HSE06 hybrid DFT run on Sc₂Te₁.₈₇₅Se₁.₁₂₅ in Fddd, random alloy finished: calculated band gap with spin-orbit coupling = 0.54 eV, calculated gap bowing = 0.44 eV
r2SCAN+rVV10 run on monoclinic Sr₂HgBiP in P2₁/m finished: calculated band gap with spin-orbit coupling = 0.00 eV
r2SCAN meta-GGA run on Mg3Rh3Sb in R-3m finished: calculated band gap with spin-orbit coupling = 0.00 eV
r2SCAN meta-GGA run on orthorhombic Fe₂RhPd₂Pt in Pmc2₁ finished: calculated band gap with spin-orbit coupling = 0.00 eV
r2SCAN meta-GGA run on tetragonal Y₂Ni₄SnGe₃ in P4̄m2 finished: calculated band gap with spin-orbit coupling = 0.00 eV
HSE06 hybrid DFT run on orthorhombic Ti₃Ru₄Sn in Pmmm finished: calculated band gap with spin-orbit coupling = 0.00 eV
HSE06 hybrid DFT run on orthorhombic LaAu₂As₂ in Cmcm finished: calculated band gap with spin-orbit coupling = 0.00 eV
HSE06 hybrid DFT run on orthorhombic Sn₂TeSe₂ in Immm finished: calculated band gap with spin-orbit coupling = 0.00 eV
r2SCAN meta-GGA run on monoclinic Na₅HgS₃ in C2/c finished: calculated band gap with spin-orbit coupling = 0.00 eV
r2SCAN meta-GGA run on cubic Hf₂C in Fd3̄m finished: calculated band gap with spin-orbit coupling = 0.00 eV
r2SCAN+rVV10 run on tetragonal InSnBi in I4mm finished: calculated band gap with spin-orbit coupling = 0.00 eV
r2SCAN+rVV10 run on monoclinic V₂WS₆ in C2/m finished: calculated band gap with spin-orbit coupling = 0.00 eV